According to MACE-MPA-0 (machine-learned potential), LiGe2H3O5 (space group P1) has a unit-cell volume of 141.9 Å³, a number of atoms in the cell of 11 and a volume per atom of 12.90 Å³.
According to r2SCAN+rVV10, monoclinic Sr3Si2As4 (space group C2/c) has a unit-cell volume (36 atoms) of 962.3 Å³.
According to MACE-MPA-0 (machine-learned potential), orthorhombic Ba2CdHgS4 (space group Pmn2_1) has a unit-cell volume of 460.6 Å³ and a number of formula units Z of 2.
At the PBEsol level, monoclinic CuHg2ScSe4 (space group Cm) shows a unit-cell volume (16 atoms) of 417.3 Å³.
According to r2SCAN+U, orthorhombic LiCrO3 (space group Pnma) has a unit-cell volume of 172.6 Å³ and a number of formula units Z of 4.
According to PET-MAD-S 1.6+D3(BJ) (machine-learned potential), rhombohedral ordered InP0.4Sb0.6 (space group R3m) has a unit-cell volume (hexagonal axes) of 916.7 Å³ and a number of atoms in the cell of 30.
At the r2SCAN+rVV10 level, trigonal Cs3Zn4Sb5O18 (space group P321) shows a unit-cell volume of 520.2 Å³ and a number of atoms in the cell of 30.
According to LDA, Sc3AlN (space group Pm-3m) has a unit-cell volume of 80.90 Å³ and a number of formula units Z of 1.
According to PBEsol, tetragonal CoNiPt6 (space group I4/mmm) has a unit-cell volume of 223.7 Å³ and a number of formula units Z of 2.
According to rVV10, C6FI2N3O6 (space group C2) has a unit-cell volume of 571.6 Å³ and a number of atoms in the cell of 36.
At the r2SCAN+rVV10 level, KLiAl2Sb2 (space group P-6m2) shows a unit-cell volume of 161.5 Å³, a number of atoms in the cell of 6 and a volume per atom of 26.92 Å³.
At the PBEsol+D3(BJ) level, monoclinic In4GaSb3As2 (space group Cm) shows a unit-cell volume (20 atoms) of 604.7 Å³.
According to PBEsol, orthorhombic Cd2Zn2SeTe3 (space group Amm2) has a unit-cell volume of 471.6 Å³, a number of formula units Z of 2 and a volume per atom of 29.48 Å³.
At the r2SCAN level, rhombohedral Ni6RuAl5Si3 (space group R3m) shows a unit-cell volume (hexagonal axes) of 548.1 Å³ and a number of formula units Z of 3.
According to r2SCAN, Ba5(AsO4)3F apatite has a unit-cell volume of 744.2 Å³, a number of atoms in the cell of 42 and a volume per atom of 17.72 Å³.
At the r2SCAN level, orthorhombic LaNi2Al5 (space group Immm) shows a unit-cell volume (Z = 2) of 272.0 Å³ and a volume per atom of 17.00 Å³.
At the vdW-DF-cx level, tetragonal NbReO6 (space group I4mm) shows a unit-cell volume of 228.0 Å³ and a number of formula units Z of 2.
At the r2SCAN level, Ga2Si2O7 (space group P21/c) shows a unit-cell volume of 241.3 Å³, a number of atoms in the cell of 22 and a volume per atom of 10.97 Å³.
At the PET-MAD-S 1.6 (machine-learned potential) level, Hf3Cu4Ge2 (space group P-62m) shows a unit-cell volume (9 atoms) of 138.0 Å³.
According to PBEsol, orthorhombic LaZnSi (space group Imma) has a unit-cell volume of 259.5 Å³ and a number of formula units Z of 4.
At the PBEsol level, ZrNbN2 (space group P4/mmm) shows a unit-cell volume (Z = 1) of 44.47 Å³ and a volume per atom of 11.12 Å³.
At the PBE level, tetragonal CaLaInO4 (space group I4mm) shows a unit-cell volume (14 atoms) of 212.9 Å³.
According to LDA, tetragonal MgScLuO4 (space group I4mm) has a unit-cell volume (Z = 2) of 149.6 Å³.
At the HSE06 level, tetragonal Mg3ZnO4 (space group P4/nmm) shows a unit-cell volume of 150.6 Å³, a number of formula units Z of 2 and a volume per atom of 9.412 Å³.
At the r2SCAN level, Ag4Sn (space group I4/m) shows a unit-cell volume (Z = 2) of 184.7 Å³.
At the r2SCAN+rVV10 level, orthorhombic Cs2AgSb (space group Cmcm) shows a unit-cell volume of 652.8 Å³ and a number of atoms in the cell of 16.
At the vdW-DF-C09 level, monoclinic Na3ZnF6 (space group C2/m) shows a unit-cell volume of 257.9 Å³, a number of formula units Z of 2 and a volume per atom of 12.90 Å³.
According to PBE+D3(BJ), Bi3SbSe6 (space group R3m) has a unit-cell volume (hexagonal axes, Z = 3) of 830.8 Å³.
According to r2SCAN+rVV10, monoclinic TaHf2S4Se2 (space group Cm) has a unit-cell volume of 400.7 Å³ and a number of atoms in the cell of 18.
According to r2SCAN, trigonal CsCrMo2O8 (space group P-3m1) has a unit-cell volume of 223.6 Å³ and a number of formula units Z of 1.
According to PBEsol, PtO (space group P42/mmc) has a unit-cell volume (4 atoms) of 50.84 Å³.
According to PBEsol, orthorhombic Sr2Y2CuAgSe6 (space group Amm2) has a unit-cell volume (Z = 2) of 577.5 Å³.